r2SCAN+rVV10 run on La2(CN2)3 in C2/m finished: shear modulus = 29 GPa, Young's modulus = 80 GPa